Formula  Symmetry  Functional  Energy released on reaction with solid magnesium [eV per Mg atom]  Mass of Mg taken up in step 1 relative to initial sample mass [%]
MnOSc3  #221  r2SCAN  0.21  9.3